SevenNet-0 (machine-learned potential) gives monoclinic Ag₃SF₂ (C2/m, no. 12) a unit-cell volume (12 atoms) of 201.9 Å³.
r2SCAN gives monoclinic Ca₃Th₂UN₆ (C2/m, no. 12) a unit cell volume (24 atoms) of 386.4 Å³.
PBE+D3(BJ) gives trigonal vanadium(IV) sulfide (P3̄m1, no. 164) a unit-cell volume of 47.88 Å³ and a number of formula units Z of 1.
r2SCAN+rVV10 gives monoclinic La₂O(CN₂)₂ (C2/c, no. 15) a unit cell volume (Z = 4) of 493.9 Å³.